Computed values

formula & symmetry & theory & cell volume per atom [Å³/atom] \\
\hline
SrFe2S4 & I4/m & DFT-HSE06 & 24 \\
Ni$_{12}$SiB$_{5}$ & Immm, No. 71 & DFT-r2SCAN & 9 \\